According to PBE, C7GeSi6 in No. 119 has a unit cell volume of 300.2 Å³ and a number of atoms in the cell of 28.
At the r2SCAN level, Mn2Pt5Zn in P4/mmm shows a unit-cell volume (Z = 1) of 118.0 Å³ and a volume per atom of 14.75 Å³.
According to PBEsol, As3CsNaRu3 in No. 99 has a conventional cell volume of 356.6 Å³ and a number of atoms in the cell of 16.
At the PBE+D3(BJ) level, BrCdCl in No. 8 shows a unit-cell volume (18 atoms) of 491.1 Å³ and a volume per atom of 27.28 Å³.
According to r2SCAN, Cr2MnGe in P4/mmm has a conventional cell volume of 115.7 Å³ and a number of formula units Z of 2.
According to PET-MAD-S 1.6 (machine-learned potential), zinc-blende silicon carbide has a unit cell volume (Z = 4) of 82.74 Å³.
At the PBEsol level, ScInO3 in R-3 shows a unit cell volume (hexagonal axes, Z = 6) of 363.7 Å³.
At the SevenNet-l3i5 (machine-learned potential) level, BaCaSn2Zn2 in No. 8 shows a conventional cell volume of 338.2 Å³ and a number of atoms in the cell of 12.
According to SevenNet-0 (machine-learned potential), BiCo4Ga in No. 187 has a conventional cell volume of 82.35 Å³, a number of atoms in the cell of 6 and a volume per atom of 13.72 Å³.
According to PBEsol, Hf2AlN MAX phase in P63/mmc has a unit cell volume of 123.3 Å³ and a number of atoms in the cell of 8.
According to SevenNet-0 (machine-learned potential), Rh5Y in No. 191 has a unit cell volume (Z = 1) of 103.4 Å³.
According to r2SCAN, KNa2Sb in No. 225 has a unit cell volume of 459.2 Å³, a number of formula units Z of 4 and a volume per atom of 28.70 Å³.
According to r2SCAN, Cu4S7Sc2Zn2 in No. 156 has a cell volume V of 265.7 Å³ and a number of atoms in the cell of 15.
According to r2SCAN, Cu3Sn in No. 194 has a cell volume V of 112.5 Å³, a number of atoms in the cell of 8 and a volume per atom of 14.06 Å³.
According to r²SCAN+SOC, AsCd2CsRbSb in No. 44 has a cell volume V of 808.0 Å³ and a number of formula units Z of 4.
According to r2SCAN, BeOsPb in No. 107 has a cell volume V (6 atoms) of 96.34 Å³ and a volume per atom of 16.06 Å³.